At the HSE06 level, cubic perovskite rubidium lead trichloride (Pm-3m, cubic) shows an enthalpy of formation of -1.56 eV/atom. According to r2SCAN, orthorhombic HfTlLiTe3 (Cmcm, orthorhombic) has an enthalpy of formation of -0.86 eV/atom. According to PBE, tetragonal SnPt2Ca5 (I4/mcm, tetragonal) has an enthalpy of formation of -0.80 eV/atom. According to r2SCAN, monoclinic Mg5Li2B4N8 (C2, monoclinic) has an enthalpy of formation of -1.04 eV/atom. At the r2SCAN+rVV10 level, WTeSe (P63mc) shows an enthalpy of formation of -0.32 eV/atom. At the PBE level, MgHg2S3 (I-4m2) shows an enthalpy of formation of -0.55 eV/atom. At the r2SCAN+rVV10 level, CaGe2P2 (R-3m) shows an enthalpy of formation of -0.50 eV/atom. At the r2SCAN level, tetragonal Ir6FeMn3 (I4/mmm, tetragonal) shows an enthalpy of formation of -0.29 eV/atom. According to optB86b-vdW, Hg3GeF6 (R-3) has an enthalpy of formation of -1.80 eV/atom. According to r2SCAN, monoclinic AgTe (P2_1/c, monoclinic) has an enthalpy of formation of -0.03 eV/atom. According to r2SCAN+U, triclinic Fe5O4H4F6 (P-1, triclinic) has an enthalpy of formation of -1.86 eV/atom. At the r2SCAN level, hexagonal AgMg3Ca2 (P6_3/mmc, hexagonal) shows an enthalpy of formation of -0.18 eV/atom. At the HSE06+D3 level, Ta2CS2 (R-3m) shows an enthalpy of formation of -1.08 eV/atom. According to r2SCAN, rhombohedral Mn5Ca3O12 (R3, rhombohedral) has an enthalpy of formation of -2.44 eV/atom. According to PBE, rhombohedral GaCoMn2 (R-3m, rhombohedral) has an enthalpy of formation of -0.09 eV/atom. According to r2SCAN+rVV10, trigonal AsSeI (P3m1, trigonal) has an enthalpy of formation of -0.15 eV/atom. At the r2SCAN+U level, K2VBr2Cl4 (I4/m) shows an enthalpy of formation of -1.61 eV/atom. According to PBE, cubic Ba2LiIO6 (Fm-3m, cubic) has an enthalpy of formation of -1.80 eV/atom. At the r2SCAN+rVV10 level, LaIr2Al2B (P4/mmm) shows an enthalpy of formation of -0.71 eV/atom. According to r2SCAN, cubic NbW3 (Pm-3m, cubic) has an enthalpy of formation of 0.55 eV/atom. At the LDA level, tetragonal ZnSrSbF (P4/nmm, tetragonal) shows an enthalpy of formation of -1.88 eV/atom. At the HSE06+D3 level, orthorhombic Pb2Sr2TeBr6 (Imm2, orthorhombic) shows an enthalpy of formation of -1.61 eV/atom. At the SevenNet-l3i5+D3(BJ) (machine-learned potential) level, NaN3 (R-3m) shows an enthalpy of formation of -0.23 eV/atom. Experiment gives NaN3 (R-3m) a formation enthalpy of 21.25 kJ/mol (298 K). According to r2SCAN, orthorhombic BiPbTlF6 (Imm2, orthorhombic) has an enthalpy of formation of -2.42 eV/atom.